DFT results

[r2SCAN with HSE06 band edges] 2H-YCuO₂ (remark: only lower bounds): p type limit above valence band = -0.06 eV, n type limit below conduction band = 1.69 eV
[r2SCAN+rVV10 with HSE06 band edges] Sr₂SnS₄ [Ama2]: p type limit above valence band = 0.96 eV, n type limit below conduction band = 1.12 eV
[r2SCAN+rVV10 with HSE06 band edges] Hg2BeTe3 [Cmc21]: p type limit above valence band = -0.56 eV, n type limit below conduction band = 0.34 eV
[r2SCAN with HSE06 band edges] Al₅C₃N [P6₃/mmc]: p type limit above valence band = 1.60 eV, n type limit below conduction band = 0.14 eV